DFT results

AsS2 [P2_1] / HSE06 / calculated smallest valence-to-conduction band separation at the same k-point: 2.06 eV / calculated band gap with SOC: 2.06 eV
ZnPSeS2 [C2/m] / HSE06 / calculated smallest valence-to-conduction band separation at the same k-point: 3.09 eV / calculated band gap with SOC: 2.78 eV
LiAgO [I4/mmm] / HSE06 / calculated smallest valence-to-conduction band separation at the same k-point: 3.03 eV / calculated band gap with SOC: 2.39 eV
Zn4Si2O7(OH)2 [Cm] / r²SCAN / calculated smallest valence-to-conduction band separation at the same k-point: 3.89 eV
NaAcF4 [P4/mmm] / HSE06 / calculated smallest valence-to-conduction band separation at the same k-point: 8.66 eV / calculated band gap with SOC: 8.28 eV / calculated smallest same-k valence-to-conduction gap with SOC: 8.46 eV
ordered inverse spinel Mn2TiO4 / r²SCAN+U / calculated smallest valence-to-conduction band separation at the same k-point: 1.93 eV
MoTeSe [P63mc] / r²SCAN+rVV10 / calculated smallest valence-to-conduction band separation at the same k-point: 1.30 eV
NaPuCl4 [P4/mmm] / r²SCAN+U / calculated smallest valence-to-conduction band separation at the same k-point: 1.83 eV / calculated band gap with SOC: 1.55 eV